When a P atom occupying a S lattice site in orpiment (arsenic trisulfide) is calculated with the study of a defect (r2SCAN+rVV10, along one configuration coordinate), the room-temperature linewidth of the acceptor emission band is 0.35 eV and the defect Huang-Rhys factor S is 19.2.